First-principles data

triclinic CuBi₂F₁₂ [P1̄, #2] / r2SCAN+rVV10 / rms vibrational amplitude of F in the a direction at 298 K 0.140 Å / r.m.s. amplitude of vibration of fluorine parallel to the b axis at 298 K 0.135 Å / square root of the c-axis mean-square displacement (MSD) of F at 298 K 0.138 Å
orthorhombic IrEuGe₂ [Cmcm, #63] / DFT-r2SCAN / rms vibrational amplitude of Ge in the a direction at 298 K 0.114 Å / r.m.s. amplitude of vibration of germanium parallel to the b axis at 298 K 0.088 Å / square root of the c-axis mean-square displacement (MSD) of Ge at 298 K 0.092 Å
triclinic Nb₂Cu₃O₈ [P1̄, #2] / DFT-r2SCAN / rms vibrational amplitude of O in the a direction at 298 K 0.081 Å / r.m.s. amplitude of vibration of oxygen parallel to the b axis at 298 K 0.080 Å / square root of the c-axis mean-square displacement (MSD) of O at 298 K 0.092 Å
LiSiON [Pca21] / DFT-r2SCAN / rms vibrational amplitude of O in the a direction at 298 K 0.081 Å / r.m.s. amplitude of vibration of oxygen parallel to the b axis at 298 K 0.067 Å / square root of the c-axis mean-square displacement (MSD) of O at 298 K 0.085 Å / rms vibrational amplitude of N in the a direction at 298 K 0.061 Å / r.m.s. amplitude of vibration of nitrogen parallel to the b axis at 298 K 0.074 Å / square root of the c-axis mean-square displacement (MSD) of N at 298 K 0.057 Å
rhombohedral Lu₄Ba₃O₉ [R3, #146] / DFT-r2SCAN / square root of the c-axis mean-square displacement (MSD) of Ba at 298 K 0.167 Å / rms displacement of Ba perpendicular to c at 298 K 0.094 Å / square root of the c-axis mean-square displacement (MSD) of Lu at 298 K 0.065 Å / rms displacement of Lu perpendicular to c at 298 K 0.066 Å / square root of the c-axis mean-square displacement (MSD) of O at 298 K 0.094 Å / rms displacement of O perpendicular to c at 298 K 0.103 Å
BaDy2PdO5 [P4/mbm] / DFT-r2SCAN / square root of the c-axis mean-square displacement (MSD) of O at 298 K 0.084 Å / rms displacement of O perpendicular to c at 298 K 0.091 Å
monoclinic PdMnO₄ [C2/m, #12] / r2SCAN+U+rVV10 / rms vibrational amplitude of O in the a direction at 298 K 0.092 Å / r.m.s. amplitude of vibration of oxygen parallel to the b axis at 298 K 0.070 Å / square root of the c-axis mean-square displacement (MSD) of O at 298 K 0.070 Å
monoclinic SnTeSe₄ [C2/m, #12] / r2SCAN+rVV10 / rms vibrational amplitude of Se in the a direction at 298 K 0.122 Å / r.m.s. amplitude of vibration of selenium parallel to the b axis at 298 K 0.111 Å / square root of the c-axis mean-square displacement (MSD) of Se at 298 K 0.123 Å
monoclinic PbGeP₂O₈ [C2/c, #15] / DFT-r2SCAN / rms vibrational amplitude of Pb in the a direction at 298 K 0.099 Å / r.m.s. amplitude of vibration of lead parallel to the b axis at 298 K 0.105 Å / square root of the c-axis mean-square displacement (MSD) of Pb at 298 K 0.137 Å / rms vibrational amplitude of Ge in the a direction at 298 K 0.069 Å / r.m.s. amplitude of vibration of germanium parallel to the b axis at 298 K 0.060 Å / square root of the c-axis mean-square displacement (MSD) of Ge at 298 K 0.064 Å
hexagonal CuTb₃SiS₇ [P6₃, #173] / DFT-r2SCAN / square root of the c-axis mean-square displacement (MSD) of S at 298 K 0.088 Å / rms displacement of S perpendicular to c at 298 K 0.084 Å
monoclinic Ti₄Sc₂O₉ [Cc, #9] / r2SCAN+U / rms vibrational amplitude of O in the a direction at 298 K 0.072 Å / r.m.s. amplitude of vibration of oxygen parallel to the b axis at 298 K 0.072 Å / square root of the c-axis mean-square displacement (MSD) of O at 298 K 0.076 Å
orthorhombic AlAg₂F₅ [Immm, #71] / DFT-r2SCAN / rms vibrational amplitude of Ag in the a direction at 298 K 0.111 Å / r.m.s. amplitude of vibration of silver parallel to the b axis at 298 K 0.126 Å / square root of the c-axis mean-square displacement (MSD) of Ag at 298 K 0.134 Å / rms vibrational amplitude of Al in the a direction at 298 K 0.078 Å / r.m.s. amplitude of vibration of aluminum parallel to the b axis at 298 K 0.092 Å / square root of the c-axis mean-square displacement (MSD) of Al at 298 K 0.102 Å